| compound | space group | system | method | result |
|---|---|---|---|---|
| TiRhPdSn | I-4m2 | - | DFT-r2SCAN | resistivity times mean free path along worst axis 73.1 ×10⁻¹⁶ Ω m²; spin polarisation of current 5 % |
| Sc6CoSn2 | P-62m | - | DFT-r2SCAN | mean interband ε2 from 800 to 2500 nm 25 |
| VRh5Pt6 | Immm | - | DFT-r2SCAN | volume 14.4 Å³ per atom |
| TaRuS4 | Pmn21 | - | r2SCAN+rVV10 | volume 18.9 Å³ per atom |
| LaCu4Ag8 | I4/mmm | - | DFT-r2SCAN | width of hyperbolic range 0.00 eV; mean interband ε2 from 800 to 2500 nm 61 |
| AlOF | Pnma | - | DFT-HSE06 | electronic permittivity 2.36; refractive index 1.54; birefringence 0.016; reflectance below the gap 0.045; electronic polarisability 2.30 Å³ per formula unit |
| GdBe3As3 | R-3 | - | DFT-r2SCAN | Neel temperature 11 K; mean field temperature 16 K; Curie Weiss temperature 6.7 K; magnon bandwidth 2.3 meV; fastest magnon speed 0.30 km/s |
| C16H28O2S2Si4 | P-1 | - | r2SCAN+rVV10 | electrons per atom (filled shells, H 1s) 0.7; band centre from the valence band top (filled shells, H 1s) -4.93 eV; electrons per atom (filled shells, Si 3p) 1.5; band centre from the valence band top (filled shells, Si 3p) -4.07 eV; electrons per atom (filled shells, C 2p) 3.3; band centre from the valence band top (filled shells, C 2p) -3.64 eV |
| MnPt5Ga | P4/mmm | neutral manganese-site vacancy | DFT-r2SCAN | change of the net moment by a vacancy -4.04 μB |
| NaCu2MnCl6 | C2/c | - | r2SCAN+U | mean Bader charge (Na) 0.88 e; mean Bader charge (Cu) 0.85 e; mean Bader charge (Mn) 1.48 e; mean Bader charge (Cl) -0.68 e |
| InBr2Cl | C2 | - | r2SCAN+rVV10 | bulk modulus 16 GPa |
| LaScMgZn | P4mm | - | DFT-r2SCAN | interband ε2 (0.5 eV) 70; interband ε2 (0.75 eV) 52; interband ε2 (1 eV) 44; interband ε2 (1.25 eV) 34; interband ε2 (1.5 eV) 26; interband ε2 (2 eV) 19 |